First-principles data

Calculations on WSe$_{2}$(0001) on an YTaO$_{4}$(001) substrate with r2SCAN+rVV10 yield an interface separation energy of 0.330 J m-2, a minimum atom–atom distance between film and substrate of 3.07 Å and an interface dipole of -0.150 eV.